First-principles data

Compound  Symmetry  Method  Result
Zr2TiNi3PdAs4  Pm, No. 6  r2SCAN  energy above hull 43 meV/atom; cohesive energy 4.96 eV/atom; states at Fermi level 0.18 per eV per atom; unenhanced Sommerfeld coefficient 4.6 mJ/(mol K²); density 7.58 g/cm³
LaY2InN  P4/mmm, No. 123  PBEsol  mean linear thermal expansion coefficient at 300 K 8.613 10⁻⁶/K; mean Grüneisen parameter at 300 K 1.306; heat capacity at constant pressure at 300 K 119.05 J/(mol K); entropy at 298.15 K 179.10 J/(mol K)